Calculated properties

| formula | symmetry | case | method | remark | result |
|---|---|---|---|---|---|
| hexagonal perovskite Ta4Ba5O15 | - | C-on-O substitution, site 3e at 0.5 0 0, in the growth that favours it most | r²SCAN with HSE06 band edges | further charges may be stable | ΔEf(q = -2) with the Fermi energy at the VBM 9.18 eV |
| SnMg2GeP4 | I-4, No. 82 | Al-on-Mg substitution, site 2a at 0 0 0, in the growth that favours it most | r²SCAN with HSE06 band edges | further charges may be stable | ΔEf(q = +1) with the Fermi energy at the VBM -0.79 eV |
| 4H-SiC | - | Si vacancy defect, site 2a at 0 0 0, in the growth that favours it most | r²SCAN with HSE06 band edges | - | ΔEf(q = +2) with the Fermi energy at the VBM 3.28 eV; ΔEf(q = +1) with the Fermi energy at the VBM 4.70 eV; ΔEf(q = -1) with the Fermi energy at the VBM 8.36 eV; ΔEf(q = -2) with the Fermi energy at the VBM 10.88 eV; ΔEf(q = -3) with the Fermi energy at the VBM 13.78 eV; ΔEf(q = -4) with the Fermi energy at the VBM 17.02 eV |
| tetragonal ZrO2 | - | Ta in an interstitial position, in the growth that favours it most | r²SCAN with HSE06 band edges | further charges may be stable | ΔEf(q = +5) with the Fermi energy at the VBM -13.97 eV; ΔEf(q = +4) with the Fermi energy at the VBM -10.49 eV; ΔEf(q = +3) with the Fermi energy at the VBM -7.18 eV; ΔEf(q = +2) with the Fermi energy at the VBM -3.56 eV; ΔEf(q = +1) with the Fermi energy at the VBM 0.04 eV |
| Na3AgO2 | Ibam | Mg on Na's site, site 4a at 0 0 0.25, in the growth that favours it most | r²SCAN with HSE06 band edges | - | ΔEf(q = +1) with the Fermi energy at the VBM 0.52 eV; ΔEf(q = 0) with the Fermi energy at the VBM 2.59 eV |
| SrLaGa3O7 | Cmm2 | Ga vacancy, site 4e at 0 0.36 0.54, in the growth that favours it most | r²SCAN with HSE06 band edges | - | ΔEf(q = -3) with the Fermi energy at the VBM 11.35 eV |
| tetragonal TiZn2O4 | - | O self-interstitial, in the growth that favours it most | r²SCAN with HSE06 band edges | - | ΔEf(q = 0) with the Fermi energy at the VBM 2.86 eV; ΔEf(q = -1) with the Fermi energy at the VBM 5.52 eV; ΔEf(q = -2) with the Fermi energy at the VBM 8.48 eV |
| wurtzite BeSe | P63mc, No. 186 | Mg-on-Be substitution, in the growth that favours it most | r²SCAN with HSE06 band edges | - | ΔEf(q = 0) with the Fermi energy at the VBM 0.67 eV |
| BaZnGaF7 | P21/c | Si on Ga's site, in the growth that favours it most | r²SCAN with HSE06 band edges | further charges may be stable | ΔEf(q = +1) with the Fermi energy at the VBM -4.23 eV |
| PdCa2O4 | Pbam, No. 55 | Ca self-interstitial, in equilibrium with the phases into which the crystal would decompose | r²SCAN with HSE06 band edges | further charges may be stable | ΔEf(q = 0) with the Fermi energy at the VBM 3.94 eV |
| Na3Cd2AsO6 | C2/m | O vacancy, site 4i at 0.29 0 0.7, in the growth that favours it most | r²SCAN with HSE06 band edges | further charges may be stable | ΔEf(q = +2) with the Fermi energy at the VBM -2.65 eV; ΔEf(q = +1) with the Fermi energy at the VBM -0.79 eV; ΔEf(q = 0) with the Fermi energy at the VBM 1.15 eV |
| SnZnAsP | I212121, No. 24 | Al-on-Zn substitution, in the growth that favours it most | r²SCAN with HSE06 band edges | - | ΔEf(q = +1) with the Fermi energy at the VBM -0.32 eV; ΔEf(q = 0) with the Fermi energy at the VBM 0.81 eV |